| Compound | Space group | Method | Remark | Result |
|---|---|---|---|---|
| C4Cl6Ge2O4Ru | #14 | HSE06+D3 | - | unit cell volume 782.0 Å³; number of formula units Z 2; volume per atom 23.00 Å³ |
| K2LiCaAg | P4/nmm | DFT (r2SCAN) | - | unit cell volume (10 atoms) 423.6 Å³ |
| Sc3N | #167 | DFT (r2SCAN) | - | unit cell volume (hexagonal axes) 437.4 Å³; number of formula units Z 6 |
| ordered In0.5Ga0.5P0.5As0.5 | #24 | SevenNet-0 (machine-learned potential) | - | unit cell volume 396.3 Å³; number of atoms in the cell 16 |
| Cr2Pt3 | #139 | DFT (r2SCAN) | doubtful: it relaxed to a cell whose proportions differ from the given one's by over 8% | unit cell volume 148.3 Å³; number of formula units Z 2 |
| HfNbC2 | R-3m | DFT (r2SCAN) | - | unit cell volume (hexagonal axes) 141.7 Å³; number of formula units Z 3 |
| Ti8H7 | #225 | DFT (r2SCAN) | - | unit cell volume 579.0 Å³; number of formula units Z 4 |
| Zr2Nb2C3 | #12 | DFT (r2SCAN) | - | unit cell volume 193.2 Å³; number of formula units Z 2 |
| La2ScGaO6 | Fm-3m | DFT (PBEsol) | - | unit cell volume 489.8 Å³; number of formula units Z 4; volume per atom 12.24 Å³ |
| CsCdCl2Br | #123 | DFT-LDA | - | unit cell volume 140.8 Å³; number of atoms in the cell 5 |
| DyMn2Pt4In2 | #194 | DFT (PBE) | - | unit cell volume 345.4 Å³; number of formula units Z 2; volume per atom 19.19 Å³ |
| Zr4AgGa | #97 | hybrid DFT (HSE06) | - | unit cell volume 249.9 Å³; number of atoms in the cell 12 |
| TaVS5 | I4mm | MACE-MPA-0 (machine-learned potential) | - | unit cell volume 454.5 Å³; number of formula units Z 2 |
| YbAgGe | #189 | r2SCAN0 | - | unit cell volume (Z = 3) 178.6 Å³ |
| LaRu2Ge2N | #69 | DFT (r2SCAN) | - | unit cell volume (Z = 4) 417.5 Å³ |
| CsScS2 | #194 | HISS | - | unit cell volume 204.6 Å³; number of atoms in the cell 8; volume per atom 25.58 Å³ |
| CsCuCoF6 | C2/c | DFT (r2SCAN) | - | unit cell volume (Z = 4) 546.8 Å³; volume per atom 15.19 Å³ |
| HfZr3Si4 | #6 | PET-OMat-S (machine-learned potential) | - | unit cell volume 140.6 Å³; number of formula units Z 1 |
| Zr4Al2CN | #149 | DFT (PBEsol) | - | unit cell volume 396.7 Å³; number of formula units Z 3; volume per atom 16.53 Å³ |
| Mg4La4N4SO3 | #8 | DFT (r2SCAN) | - | unit cell volume 559.5 Å³; number of formula units Z 2 |
| Li2PO2N | Cmc21 | HSE06+D3 | - | unit cell volume (24 atoms) 218.9 Å³ |
| Ni2Pt8Ga | C2/m | DFT (r2SCAN) | - | unit cell volume (Z = 2) 318.8 Å³ |
| Ce2O3 | P-3m1 | HSE06+D3 | - | unit cell volume 76.25 Å³; number of atoms in the cell 5; volume per atom 15.25 Å³ |
| MgHg5Se4Te2 | #156 | PET-OMAD-S (machine-learned potential) | - | unit cell volume 364.0 Å³; number of atoms in the cell 12; volume per atom 30.33 Å³ |
| Cu2ZnCl4 | P-42m | r2SCAN+SOC | - | unit cell volume 150.2 Å³; number of atoms in the cell 7; volume per atom 21.46 Å³ |
| ZrCo2 | Fd-3m | DFT (PBEsol) | - | unit cell volume (24 atoms) 314.2 Å³; volume per atom 13.09 Å³ |
| GaV4S8 | F-43m | PBE+U | - | unit cell volume (52 atoms) 987.5 Å³ |
| HfPdCuIn | #44 | vdW-DF2 | - | unit cell volume (8 atoms) 148.9 Å³ |
| Ti4HgPbC2 | #187 | MACE-MPA-0 (machine-learned potential) | - | unit cell volume (8 atoms) 122.9 Å³ |
| KTlH2Cl4 | #97 | hybrid DFT (HSE06) | - | unit cell volume 403.4 Å³; number of formula units Z 2 |
| Sn2Ta2O7 | #227 | optB86b-vdW | - | unit cell volume (88 atoms) 1211 Å³ |
| ScInS2 | #194 | hybrid DFT (HSE06) | - | unit cell volume (8 atoms) 180.8 Å³ |